Computed values

r²SCAN gives LaMg4Rh [Pmma] a bulk modulus B of 48 GPa. r²SCAN predicts that Mo4NiV5 [P4/mmm] has a bulk modulus B of 225 GPa. r²SCAN predicts that Co3InSc4 [P4/mmm] has a bulk modulus B of 91 GPa. r²SCAN predicts that VZn6 [Fm-3m] has a bulk modulus B of 91 GPa. PBEsol predicts that Ce2TeH4 [R-3m] has a bulk modulus B of 71 GPa. PBEsol gives Li5Ag [C2/m] a bulk modulus B of 22 GPa. LDA predicts that Se2Si [P-3m1] has a bulk modulus B of 43 GPa. PET-MAD-S 1.6 (machine-learned potential) gives AlAsBiIn [P2221] a bulk modulus B of 50 GPa. r2SCAN+rVV10 predicts that PSe2Zr2 [R-3m] has a bulk modulus B of 50 GPa. r2SCAN+rVV10 predicts that SrEr2Se4 [Pnma] has a bulk modulus B of 60 GPa. PBEsol gives Pd4CuAl3 [P4/mmm] a bulk modulus B of 174 GPa. r²SCAN predicts that CaMgSi [Pnma] has a bulk modulus B of 53 GPa. r²SCAN gives Ba3Ir2O9Zn [P63/mmc] a bulk modulus B of 125 GPa. r²SCAN gives Fe2IrRh9 [P4/mmm] a bulk modulus B of 261 GPa. PBEsol predicts that CaPd4YZn2 [P-6m2] has a bulk modulus B of 89 GPa. SevenNet-l3i5 (machine-learned potential) gives AlAsInP [P3m1] a bulk modulus B of 62 GPa. r²SCAN predicts that SrMg2Cu2Ge2 [R-3m] has a bulk modulus B of 63 GPa. r2SCAN+rVV10 predicts that I10IrY6 [P-1] has a bulk modulus B of 22 GPa. r²SCAN gives AuGaPd2 [P4/mmm] a bulk modulus B of 165 GPa. LDA gives CsS2Sc [P-3m1] a bulk modulus B of 60 GPa. SevenNet-l3i5 (machine-learned potential) gives La3Mg4Sc [P4/mmm] a bulk modulus B of 38 GPa. PBEsol gives MoSi3Zr4 [I4/mcm] a bulk modulus B of 156 GPa. r²SCAN predicts that KLiS [P4/nmm] has a bulk modulus B of 31 GPa. r²SCAN predicts that Au3GaO4 [Cmmm] has a bulk modulus B of 157 GPa.